{"formula": "ZnPt₃Ni₂", "sg": "P4/mmm", "xc": "r²SCAN", "energy above hull (E_hull) [meV/atom]": 19, "cohesive energy Ec [eV per atom]": 4.92, "DOS at EF [per eV per atom]": 0.75, "band-structure Sommerfeld coefficient γ_band [mJ/(mol K²)]": 10.62, "volumetric mass density [g/cm³]": 15.77, "formation energy per atom including spin-orbit coupling [eV per atom]": -0.262}
{"formula": "Ni₃Ti₃Ge₂Si", "sg": "P-62m", "xc": "r²SCAN", "energy above hull (E_hull) [meV/atom]": 60, "cohesive energy Ec [eV per atom]": 5.22, "DOS at EF [per eV per atom]": 0.56, "band-structure Sommerfeld coefficient γ_band [mJ/(mol K²)]": 11.79, "volumetric mass density [g/cm³]": 6.78}
{"formula": "Zn₂Ti₃Sc₂", "sg": "R3m", "xc": "r²SCAN", "energy above hull (E_hull) [meV/atom]": 78, "cohesive energy Ec [eV per atom]": 3.73, "DOS at EF [per eV per atom]": 0.66, "band-structure Sommerfeld coefficient γ_band [mJ/(mol K²)]": 10.92, "volumetric mass density [g/cm³]": 4.81}
{"formula": "Cu3Te4", "sg": "C2/m", "xc": "r²SCAN", "energy above hull (E_hull) [meV/atom]": 100, "cohesive energy Ec [eV per atom]": 2.94, "DOS at EF [per eV per atom]": 0.52, "band-structure Sommerfeld coefficient γ_band [mJ/(mol K²)]": 8.61, "volumetric mass density [g/cm³]": 7.51, "formation energy per atom including spin-orbit coupling [eV per atom]": 0.023}
{"formula": "SnIr₆Mg₅", "sg": "Cmmm", "xc": "r²SCAN", "energy above hull (E_hull) [meV/atom]": 39, "cohesive energy Ec [eV per atom]": 4.92, "DOS at EF [per eV per atom]": 0.36, "band-structure Sommerfeld coefficient γ_band [mJ/(mol K²)]": 10.1, "volumetric mass density [g/cm³]": 12.82, "formation energy per atom including spin-orbit coupling [eV per atom]": -0.346}
{"formula": "WNb", "sg": "Fd-3m", "xc": "r²SCAN", "energy above hull (E_hull) [meV/atom]": 0.0, "cohesive energy Ec [eV per atom]": 7.26, "DOS at EF [per eV per atom]": 0.65, "band-structure Sommerfeld coefficient γ_band [mJ/(mol K²)]": 3.06, "volumetric mass density [g/cm³]": 13.73, "formation energy per atom including spin-orbit coupling [eV per atom]": -0.048}
{"formula": "Al₉HfLi₂", "sg": "P4/mmm", "xc": "r²SCAN", "energy above hull (E_hull) [meV/atom]": 4, "cohesive energy Ec [eV per atom]": 3.69, "DOS at EF [per eV per atom]": 0.29, "band-structure Sommerfeld coefficient γ_band [mJ/(mol K²)]": 8.3, "volumetric mass density [g/cm³]": 3.71, "formation energy per atom including spin-orbit coupling [eV per atom]": -0.206}
{"formula": "Bi₃Pt₂Ca₂", "sg": "C2/m", "xc": "r²SCAN+rVV10", "energy above hull (E_hull) [meV/atom]": 141, "cohesive energy Ec [eV per atom]": 4.08, "DOS at EF [per eV per atom]": 0.48, "band-structure Sommerfeld coefficient γ_band [mJ/(mol K²)]": 7.98, "volumetric mass density [g/cm³]": 10.27, "formation energy per atom including spin-orbit coupling [eV per atom]": -0.540}
{"formula": "AlWVTi", "sg": "F-43m", "xc": "r²SCAN", "energy above hull (E_hull) [meV/atom]": 40, "cohesive energy Ec [eV per atom]": 5.47, "DOS at EF [per eV per atom]": 0.29, "band-structure Sommerfeld coefficient γ_band [mJ/(mol K²)]": 2.72, "volumetric mass density [g/cm³]": 8.49, "formation energy per atom including spin-orbit coupling [eV per atom]": -0.224}
{"formula": "Ga₂In₃NiY₃", "sg": "P-62m", "xc": "r²SCAN", "energy above hull (E_hull) [meV/atom]": 0.0, "cohesive energy Ec [eV per atom]": 4.02, "DOS at EF [per eV per atom]": 0.28, "band-structure Sommerfeld coefficient γ_band [mJ/(mol K²)]": 5.85, "volumetric mass density [g/cm³]": 6.94}
{"formula": "PdRhLa", "sg": "Imma", "xc": "r²SCAN", "energy above hull (E_hull) [meV/atom]": 36, "cohesive energy Ec [eV per atom]": 5.25, "DOS at EF [per eV per atom]": 0.57, "band-structure Sommerfeld coefficient γ_band [mJ/(mol K²)]": 3.99, "volumetric mass density [g/cm³]": 10.04}
{"formula": "CuPt₇Pd₄", "sg": "P-3m1", "xc": "r²SCAN", "energy above hull (E_hull) [meV/atom]": 22, "cohesive energy Ec [eV per atom]": 5.06, "DOS at EF [per eV per atom]": 1.59, "band-structure Sommerfeld coefficient γ_band [mJ/(mol K²)]": 45.0, "volumetric mass density [g/cm³]": 17.26, "formation energy per atom including spin-orbit coupling [eV per atom]": -0.057}
{"formula": "SnInNb₁₄", "sg": "Cmmm", "xc": "r²SCAN", "energy above hull (E_hull) [meV/atom]": 28, "cohesive energy Ec [eV per atom]": 6.03, "DOS at EF [per eV per atom]": 1.04, "band-structure Sommerfeld coefficient γ_band [mJ/(mol K²)]": 39.2, "volumetric mass density [g/cm³]": 8.66, "formation energy per atom including spin-orbit coupling [eV per atom]": -0.051}
{"formula": "Zn₂Pt₂Ti", "sg": "C2/m", "xc": "r²SCAN", "energy above hull (E_hull) [meV/atom]": 79, "cohesive energy Ec [eV per atom]": 4.48, "DOS at EF [per eV per atom]": 0.46, "band-structure Sommerfeld coefficient γ_band [mJ/(mol K²)]": 5.35, "volumetric mass density [g/cm³]": 12.9, "formation energy per atom including spin-orbit coupling [eV per atom]": -0.662}
{"formula": "YNi5Al", "sg": "Pnma", "xc": "r²SCAN", "energy above hull (E_hull) [meV/atom]": 39, "cohesive energy Ec [eV per atom]": 4.83, "DOS at EF [per eV per atom]": 0.66, "band-structure Sommerfeld coefficient γ_band [mJ/(mol K²)]": 10.99, "volumetric mass density [g/cm³]": 7.39}
{"formula": "ordered TiCoIrGa₀.₅Al₀.₅", "sg": "P-4m2", "xc": "r²SCAN", "energy above hull (E_hull) [meV/atom]": 0.0, "cohesive energy Ec [eV per atom]": 5.75, "DOS at EF [per eV per atom]": 0.29, "band-structure Sommerfeld coefficient γ_band [mJ/(mol K²)]": 2.76, "volumetric mass density [g/cm³]": 10.7, "formation energy per atom including spin-orbit coupling [eV per atom]": -0.806}
{"formula": "Cu₅As", "sg": "Cmmm", "xc": "r²SCAN", "energy above hull (E_hull) [meV/atom]": 34, "cohesive energy Ec [eV per atom]": 3.69, "DOS at EF [per eV per atom]": 0.30, "band-structure Sommerfeld coefficient γ_band [mJ/(mol K²)]": 4.32, "volumetric mass density [g/cm³]": 8.85}
{"formula": "YIr2Ge2", "sg": "P4/nmm", "xc": "r²SCAN", "energy above hull (E_hull) [meV/atom]": 8, "cohesive energy Ec [eV per atom]": 6.06, "DOS at EF [per eV per atom]": 0.45, "band-structure Sommerfeld coefficient γ_band [mJ/(mol K²)]": 5.30, "volumetric mass density [g/cm³]": 11.59, "formation energy per atom including spin-orbit coupling [eV per atom]": -0.822}
{"formula": "RuScB₄", "sg": "Cmmm", "xc": "r²SCAN", "energy above hull (E_hull) [meV/atom]": 31, "cohesive energy Ec [eV per atom]": 6.52, "DOS at EF [per eV per atom]": 0.19, "band-structure Sommerfeld coefficient γ_band [mJ/(mol K²)]": 2.70, "volumetric mass density [g/cm³]": 5.56}
{"formula": "MnFeGa2", "sg": "Pmmm", "xc": "r²SCAN", "energy above hull (E_hull) [meV/atom]": 12, "cohesive energy Ec [eV per atom]": 3.56, "DOS at EF [per eV per atom]": 0.28, "band-structure Sommerfeld coefficient γ_band [mJ/(mol K²)]": 2.60, "volumetric mass density [g/cm³]": 7.72}
{"formula": "BaAl2Si2", "sg": "Cmcm", "xc": "r²SCAN", "energy above hull (E_hull) [meV/atom]": 64, "cohesive energy Ec [eV per atom]": 4.02, "DOS at EF [per eV per atom]": 0.15, "band-structure Sommerfeld coefficient γ_band [mJ/(mol K²)]": 1.80, "volumetric mass density [g/cm³]": 3.43}
{"formula": "MnCo3C", "sg": "Pm-3m", "xc": "r²SCAN", "energy above hull (E_hull) [meV/atom]": 116, "cohesive energy Ec [eV per atom]": 4.98, "DOS at EF [per eV per atom]": 0.46, "band-structure Sommerfeld coefficient γ_band [mJ/(mol K²)]": 5.40, "volumetric mass density [g/cm³]": 7.68}
{"formula": "Y₆P₅", "sg": "C2/m", "xc": "r²SCAN", "energy above hull (E_hull) [meV/atom]": 0.0, "cohesive energy Ec [eV per atom]": 5.50, "DOS at EF [per eV per atom]": 0.24, "band-structure Sommerfeld coefficient γ_band [mJ/(mol K²)]": 6.2, "volumetric mass density [g/cm³]": 4.24}
{"formula": "Y₆PSe₅", "sg": "C2/m", "xc": "r²SCAN", "energy above hull (E_hull) [meV/atom]": 0.0, "cohesive energy Ec [eV per atom]": 5.44, "DOS at EF [per eV per atom]": 0.39, "band-structure Sommerfeld coefficient γ_band [mJ/(mol K²)]": 11.0, "volumetric mass density [g/cm³]": 5.57}